When cubic BHf3N3Zr in Pm-3m, No. 221 is calculated with r²SCAN, the unit cell volume is 97.84 Å³, the number of formula units Z is 1 and the volume per atom is 12.23 Å³.
When cubic CdInIrRh in F-43m, No. 216 is calculated with r²SCAN, the unit cell volume (16 atoms) is 262.8 Å³.
We ran r²SCAN+rVV10 on rhombohedral ClNbTe in R3m, No. 160 and found that its unit cell volume (hexagonal axes, Z = 3) is 213.7 Å³.
When cubic AlIn16O32Zn7 in P-43m, No. 215 is calculated with r²SCANh, the unit cell volume is 704.5 Å³ and the number of atoms in the cell is 56.
When tetragonal In2Sb4SnZn in I-42m, No. 121 is calculated with HSE06, the unit cell volume is 533.8 Å³ and the number of formula units Z is 2.
We ran r²SCAN on tetragonal MoNZr in P4/nmm, No. 129 and found that its unit cell volume (Z = 2) is 80.76 Å³.
When rhombohedral BaCdPdSc in R3m, No. 160 is calculated with GAM (remark: doubtful: it relaxed to a cell whose proportions differ from the given one's by over 8%), the unit cell volume (hexagonal axes) is 363.3 Å³ and the number of formula units Z is 3.
When monoclinic DyI6Na3 in C2, No. 5 is calculated with r²SCAN+rVV10, the unit cell volume is 746.6 Å³ and the number of atoms in the cell is 20.
We ran r²SCAN on hexagonal B5Os in P6/mmm, No. 191 and found that its unit cell volume is 43.68 Å³, its number of formula units Z is 1 and its volume per atom is 7.280 Å³.
When orthorhombic GeTi in Cmmm, No. 65 is calculated with HSE06, the unit cell volume (4 atoms) is 63.51 Å³.
We ran r²SCAN+D3(BJ) on rhombohedral PtSe6Sn2 in R-3, No. 148 and found that its unit cell volume (hexagonal axes, Z = 3) is 669.0 Å³.
When tetragonal O4SbSc in I4_1md, No. 109 is calculated with r²SCAN, the unit cell volume (24 atoms) is 284.4 Å³.
When orthorhombic O4SnTi in Pbcn, No. 60 is calculated with r²SCAN, the unit cell volume is 265.7 Å³, the number of atoms in the cell is 24 and the volume per atom is 11.07 Å³.
When orthorhombic ordered In0.5Al0.5 in Cmcm, No. 63 is calculated with PET-OMAD-S (machine-learned potential), the unit cell volume is 168.6 Å³ and the number of atoms in the cell is 8.
We ran r²SCAN on triclinic CFe6N3 in P1, No. 1 and found that its unit cell volume (Z = 1) is 99.80 Å³.
We ran r²SCAN on alpha-boron suboxide and found that its unit cell volume (hexagonal axes) is 307.0 Å³ and its number of formula units Z is 6.
We ran GGA-PBEsol on monoclinic InMgZn in C2/m, No. 12 and found that its unit cell volume is 244.5 Å³ and its number of atoms in the cell is 12.
When cubic Cl6CsIrNaRb in F-43m, No. 216 is calculated with vdW-DF3-opt2, the unit cell volume is 1044 Å³ and the number of formula units Z is 4.
When cubic iron thioaluminate in Fd-3m, No. 227 is calculated with r²SCAN, the unit cell volume (56 atoms) is 1007 Å³.
When half-Heusler BiLuPt is calculated with rev-vdW-DF2, the unit cell volume (12 atoms) is 292.1 Å³.
We ran HSE06 on rhombohedral Ag8In3Sn in R3m, No. 160 and found that its unit cell volume (hexagonal axes, 36 atoms) is 737.6 Å³ and its volume per atom is 20.49 Å³.
We ran SevenNet-0 (machine-learned potential) on orthorhombic AlCu5Ni6 in Immm, No. 71 and found that its unit cell volume is 272.5 Å³ and its number of formula units Z is 2.
We ran GGA-PBE on rhombohedral Si2TaTi in R-3m, No. 166 and found that its unit cell volume (hexagonal axes) is 201.1 Å³ and its number of atoms in the cell is 12.
We ran PET-OMat-S (machine-learned potential) on rhombohedral LiRhS2 in R-3m, No. 166 and found that its unit cell volume (hexagonal axes) is 191.6 Å³ and its number of atoms in the cell is 12.
We ran GGA-PBE on cubic Mg2Sr in Fd-3m, No. 227 and found that its unit cell volume (Z = 8) is 753.1 Å³.
We ran r²SCAN on kesterite Ag2SnTe4Zn and found that its unit cell volume (16 atoms) is 515.0 Å³.
When orthorhombic Ga4LuNi in Cmcm, No. 63 is calculated with GGA-PBE, the unit cell volume is 404.6 Å³ and the number of formula units Z is 4.
When trigonal AuCoSn2 in P-3m1, No. 164 is calculated with MACE-MPA-0 (machine-learned potential), the unit cell volume (4 atoms) is 79.33 Å³ and the volume per atom is 19.83 Å³.
When tetragonal Mo3RuV4 in P4/mmm, No. 123 is calculated with GGA-PBEsol, the unit cell volume is 110.5 Å³ and the number of atoms in the cell is 8.
When tetragonal FeMoP2Sr in I-4m2, No. 119 is calculated with LDA (remark: doubtful: it relaxed to a cell whose proportions differ from the given one's by over 8%), the unit cell volume is 172.4 Å³ and the number of formula units Z is 2.
When MgVRhIr in F-43m is calculated with r²SCAN, the unit cell volume is 224.5 Å³ and the number of formula units Z is 4.
When rocksalt cadmium oxide is calculated with r²SCAN+rVV10, the unit cell volume is 104.4 Å³ and the number of formula units Z is 4.